First-principles data

Crystal & Space group & Functional & Remark & Result \\
\hline
CaMn3(P2O7)2 & P21/c, monoclinic & r2SCAN+U & - & elastic constant C11 130 GPa; elastic constant C12 58.5 GPa; elastic constant C13 70.8 GPa; elastic constant C22 124 GPa; elastic constant C23 74.3 GPa; elastic constant C33 174 GPa \\
ZnSbN & Cm & r2SCAN+rVV10 & - & elastic constant C11 71.5 GPa; elastic constant C12 32.2 GPa; elastic constant C13 5.7 GPa; elastic constant C22 60.1 GPa; elastic constant C23 0.7 GPa; elastic constant C33 13.6 GPa \\
VZn3Ga3 & R-3m, rhombohedral & DFT-r2SCAN & - & elastic constant C11 218 GPa; elastic constant C12 66.8 GPa; elastic constant C13 49.8 GPa; elastic constant C33 185 GPa; elastic constant C44 51.9 GPa; elastic constant C14 11.8 GPa \\
Rh2HfIn & I4/mmm, tetragonal & DFT-r2SCAN & - & elastic constant C11 272 GPa; elastic constant C12 139 GPa; elastic constant C13 160 GPa; elastic constant C33 262 GPa; elastic constant C44 99.5 GPa; elastic constant C66 118 GPa \\
CaFe2O4-type CaGa2O4 & - & DFT-r2SCAN & - & elastic constant C11 310 GPa; elastic constant C12 98.2 GPa; elastic constant C13 126 GPa; elastic constant C22 373 GPa; elastic constant C23 125 GPa; elastic constant C33 332 GPa \\
NbMoB3 & Cmcm, orthorhombic & DFT-r2SCAN & - & elastic constant C44 232 GPa; elastic constant C55 252 GPa; elastic constant C66 233 GPa \\
C20H24N2O6S2 & P-1 & r2SCAN+rVV10 & - & elastic constant C11 22.1 GPa; elastic constant C12 11.0 GPa; elastic constant C13 8.3 GPa; elastic constant C22 22.4 GPa; elastic constant C23 8.8 GPa; elastic constant C33 23.3 GPa \\
Nb2VSn & Ama2, orthorhombic & DFT-r2SCAN & - & elastic constant C44 80.9 GPa; elastic constant C55 38.8 GPa; elastic constant C66 29.9 GPa \\
Ca2Mg5Ag5 & Pmmm, orthorhombic & DFT-r2SCAN & - & elastic constant C44 19.5 GPa; elastic constant C55 28.5 GPa; elastic constant C66 24.8 GPa \\
Ba3Sr2Ca4 & C2/m, monoclinic & DFT-r2SCAN & - & elastic constant C11 24.4 GPa; elastic constant C12 10.1 GPa; elastic constant C13 3.8 GPa; elastic constant C22 23.0 GPa; elastic constant C23 2.9 GPa; elastic constant C33 28.2 GPa \\
Ca3Pd4Si4 & Immm, orthorhombic & DFT-r2SCAN & - & elastic constant C11 164 GPa; elastic constant C12 52.7 GPa; elastic constant C13 93.8 GPa; elastic constant C22 118 GPa; elastic constant C23 68.8 GPa; elastic constant C33 177 GPa \\
Mg2CuGa & P21/m, monoclinic & DFT-r2SCAN & - & elastic constant C46 8.7 GPa \\
Sr3Al4O9 & P-1 & DFT-r2SCAN & - & elastic constant C11 145 GPa; elastic constant C12 54.2 GPa; elastic constant C13 78.2 GPa; elastic constant C22 155 GPa; elastic constant C23 50.7 GPa; elastic constant C33 163 GPa \\
GaHCl2 & C2/c, monoclinic & r2SCAN+rVV10 & - & elastic constant C11 18.5 GPa; elastic constant C12 5.0 GPa; elastic constant C13 7.3 GPa; elastic constant C22 21.4 GPa; elastic constant C23 4.6 GPa; elastic constant C33 14.5 GPa \\
C8H9N3O2S2 & P-1, triclinic & r2SCAN+rVV10 & - & elastic constant C24 2.9 GPa; elastic constant C25 3.7 GPa; elastic constant C26 5.0 GPa; elastic constant C34 0.4 GPa; elastic constant C35 4.3 GPa; elastic constant C36 2.6 GPa \\
HoIrSi & Pnma, orthorhombic & DFT-r2SCAN & - & elastic constant C11 267 GPa; elastic constant C12 83.4 GPa; elastic constant C13 126 GPa; elastic constant C22 271 GPa; elastic constant C23 131 GPa; elastic constant C33 210 GPa \\
BiSb3Te6 & R-3m, rhombohedral & r2SCAN+rVV10 & - & elastic constant C11 74.9 GPa; elastic constant C12 19.2 GPa; elastic constant C13 18.5 GPa; elastic constant C33 33.0 GPa; elastic constant C44 20.5 GPa; elastic constant C14 10.6 GPa \\
La3Au4Si4 & Immm, orthorhombic & DFT-r2SCAN & - & elastic constant C11 188 GPa; elastic constant C12 52.9 GPa; elastic constant C13 84.1 GPa; elastic constant C22 155 GPa; elastic constant C23 71.9 GPa; elastic constant C33 191 GPa \\
Sr2YMn3O8 & P4/mmm & r2SCAN+U & - & elastic constant C11 289 GPa; elastic constant C12 141 GPa; elastic constant C13 71.6 GPa; elastic constant C33 196 GPa; elastic constant C44 62.0 GPa; elastic constant C66 121 GPa \\
Hf2PdSi2 & C2/m, monoclinic & DFT-r2SCAN & - & elastic constant C11 265 GPa; elastic constant C12 148 GPa; elastic constant C13 98.0 GPa; elastic constant C22 236 GPa; elastic constant C23 131 GPa; elastic constant C33 290 GPa \\
BiAl(BO3)2 & C2 & DFT-r2SCAN & - & elastic constant C46 -3.6 GPa \\
Zr2Ti2N3 & C2/m, monoclinic & DFT-r2SCAN & - & elastic constant C46 -12.3 GPa \\
Ca2RhPt3Si4 & P-4m2 & DFT-r2SCAN & - & elastic constant C11 214 GPa; elastic constant C12 98.2 GPa; elastic constant C13 115 GPa; elastic constant C33 226 GPa; elastic constant C44 68.7 GPa; elastic constant C66 67.2 GPa \\
YPt2Zn5 & Immm & DFT-r2SCAN & - & elastic constant C44 17.1 GPa; elastic constant C55 48.7 GPa; elastic constant C66 38.2 GPa \\
LaWBO6 & P21, monoclinic & DFT-r2SCAN & - & elastic constant C46 -8.0 GPa \\
VWB2 & Pmc21 & DFT-r2SCAN & - & elastic constant C44 199 GPa; elastic constant C55 288 GPa; elastic constant C66 232 GPa \\
Cu3Sn4 & R-3m, rhombohedral & DFT-r2SCAN & - & elastic constant C11 118 GPa; elastic constant C12 69.7 GPa; elastic constant C13 55.1 GPa; elastic constant C33 132 GPa; elastic constant C44 34.9 GPa; elastic constant C14 -1.9 GPa \\
BiSbS3 & C2/m, monoclinic & r2SCAN+rVV10 & elastically unstable & elastic constant C44 15.1 GPa; elastic constant C55 23.5 GPa; elastic constant C66 0.3 GPa; elastic constant C15 8.2 GPa; elastic constant C25 -1.8 GPa; elastic constant C35 11.8 GPa \\
Ti3VIr2 & P-3m1, trigonal & DFT-r2SCAN & - & elastic constant C11 317 GPa; elastic constant C12 144 GPa; elastic constant C13 149 GPa; elastic constant C33 344 GPa; elastic constant C44 96.6 GPa; elastic constant C14 -2.4 GPa \\
Sc4Ni2IrZn & R-3m, rhombohedral & DFT-r2SCAN & - & elastic constant C11 188 GPa; elastic constant C12 86.2 GPa; elastic constant C13 79.7 GPa; elastic constant C33 186 GPa; elastic constant C44 52.6 GPa; elastic constant C14 -3.1 GPa \\
C2H6N6O2 & Cc, monoclinic & r2SCAN+rVV10 & - & elastic constant C44 20.7 GPa; elastic constant C55 10.0 GPa; elastic constant C66 9.4 GPa; elastic constant C15 0.1 GPa; elastic constant C25 9.0 GPa; elastic constant C35 12.0 GPa \\
gamma-Ti3O5 & - & r2SCAN+U & - & elastic constant C44 96.1 GPa; elastic constant C55 84.3 GPa; elastic constant C66 96.8 GPa; elastic constant C15 34.9 GPa; elastic constant C25 2.4 GPa; elastic constant C35 -8.2 GPa \\